Computed values

| compound | space group | theory | average volume per atom [Å^3/atom] |
|---|---|---|---|
| C15 Laves phase CeIr2 | - | r2SCAN | 18 |
| Ba3OSe2 | C2/c, No. 15 | r²SCAN+rVV10 | 32 |
| Sr2CuO2F2 | I4/mmm, No. 139 | r2SCAN | 14 |
| Cs3CoF5 | I4/mcm, No. 140 | HSE06 | 23 |